Computed values

Task: estimate the Meep, on r²SCAN with the gap of HSE06 result for Na2MgCd3Al2Te8 (P1).
Answer: wire grid polarizer contrast ratio at 248 nm 43.6 dB and wire-grid transmittance T at λ = 248 nm 42 %